First-principles data

formula	space group	system	functional	result
CdZn2O3	Cc	-	r2SCAN meta-GGA	vibrational entropy (50 K) 16.2 J/(mol K); vibrational entropy (100 K) 47.4 J/(mol K); vibrational entropy (200 K) 102.6 J/(mol K); vibrational entropy (298 K) 147.6 J/(mol K); vibrational entropy (600 K) 241.2 J/(mol K); vibrational entropy (1000 K) 315.0 J/(mol K)
MoRu2Co	P-6m2	(11-20) surface, 6.7 Å film	PBEsol+DMFT	electronic heat capacity coefficient γ 45.64 mJ/(mol K²)
La6N5F	C2/m	-	r2SCAN meta-GGA	energy above hull 0.0 meV/atom; cohesive energy 5.87 eV/atom; states at Fermi level 0.25 per eV per atom; unenhanced Sommerfeld coefficient 7.1 mJ/(mol K²); density 6.92 g/cm³
CdBeS2	No. 115	-	r2SCAN meta-GGA	isochoric heat capacity (50 K) 20.0 J/(mol K); isochoric heat capacity (100 K) 41.6 J/(mol K); isochoric heat capacity (200 K) 72.0 J/(mol K); isochoric heat capacity (298 K) 84.8 J/(mol K); isochoric heat capacity (600 K) 95.6 J/(mol K); isochoric heat capacity (1000 K) 98.4 J/(mol K)